DFT results

MnGa4 (Im-3m) by HSE06 hybrid DFT (remark: not the ground state) -> total spin moment per formula unit 0.86 μB
Fe<sub>6</sub>IrRh<sub>2</sub>Au<sub>3</sub> (C2/m) by MS-B86bl (remark: another spin order may be lower) -> magnetic moment 21.30 μB per formula unit